Computed values

La2CrAl3 (R-3m); r2SCAN; largest sphere-integrated spin magnetisation: 3.70 μB
LiPuCl6 (P-31m); r2SCAN+rVV10; largest sphere-integrated spin magnetisation: 3.27 μB
monoclinic CaCrGe$_2$O$_6$ (P2$_1$/c, No. 14); r2SCAN+U; largest sphere-integrated spin magnetisation: 3.06 μB; altermagnetic stabilisation energy, min E$_{other}$ − min E$_{AM}$: -1.7 meV per magnetic atom
tetragonal NiCoFeF$_6$ (P4$_2$nm, No. 102); r2SCAN+U; largest sphere-integrated spin magnetisation: 3.47 μB; avg. spin splitting (VBM − 1 eV to VBM): 0.010 eV; average spin splitting in the lowest 1 eV of unoccupied states: 0.024 eV; altermagnetic stabilisation energy, min E$_{other}$ − min E$_{AM}$: 3.4 meV per magnetic atom